Computed values

| compound | functional | spacing [Å] |
|---|---|---|
| Li (110)/orthorhombic perovskite-structured LaScO3 (001) stack | r2SCAN+rVV10 | 1.43 |
| Nb (110)/delafossite-structured CuAlO2 (01−12) stack | r2SCAN+rVV10 | 1.85 |
| Mo (110)/Al-terminated 211 MAX-structured Ti2AlN (0001) stack | r2SCAN+rVV10 | 2.18 |
| Pd (001)/ZrO2 (001) (baddeleyite type) stack | r2SCAN+rVV10 | 1.58 |